Simulation summary

Within r²SCAN, ordered W0.5Mo0.5Si2 (Cmmm, no. 65) is found to have a formation energy of -0.39 eV per atom.

rock-salt tantalum monocarbide (Fm-3m, no. 225) was studied in PBE (remark: doubtful), where its density of states within about 0.4 eV of the Fermi level equals 0.319 states/eV per atom.

Within PBE, Li2ScCu2Al (P3m1, no. 156) (non-spin-polarized) is found to have a density of 3.80 g/cm³, a cohesive energy of 3.20 eV/atom and a states at Fermi level of 0.42 per eV per atom.

Within r²SCAN, CsH (Ibam) is found to have a density of 2.71 g/cm³, an energy above competing phases of 48 meV/atom and a cohesive energy of 1.72 eV/atom. When CsH (Fm-3m) is measured, the cohesive energy is 82.7 kcal/mol (298 K). When CsH (cubic, Fm-3m) is measured, the density is 3.42 g/cm³ (298 K).